{"compound": "Al4PAs2Sb", "space_group": "Pm", "system": "-0.75% biaxial strain in the (010) plane", "method": "PET-OMAD-S (machine-learned potential)", "lowest zone-center optical phonon frequency (negative if imaginary) [cm⁻¹]": 52.84}
{"compound": "rhombohedral cadmium(II) iodide", "space_group": "R-3m", "method": "PBE+D3(BJ)", "lowest zone-center optical phonon frequency (negative if imaginary) [cm⁻¹]": 52.08, "Tr(κL)/3 at room temperature [W m-1 K-1]": 1.015, "basal-plane (⊥ c) lattice thermal conductivity at room temperature [W m-1 K-1]": 1.289, "mean κ_lat of the monoisotopic crystal at room temperature [W m-1 K-1]": 1.016}